According to learned potential, on a structure that it relaxed and DFT didn't, the (001) orthorhombic silver(I) sulfate surface (Fddd, orthorhombic) has an adsorption energy E_ads of CO (structure optimized and energy computed with a machine-learning interatomic potential) of -0.48 eV. According to PET-MAD, on a structure that it relaxed and DFT didn't, the (001) surface of Sr3Zr2O7 (I4/mmm) has an adsorption energy E_ads of CO (structure optimized and energy computed with a machine-learning interatomic potential) of -0.36 eV.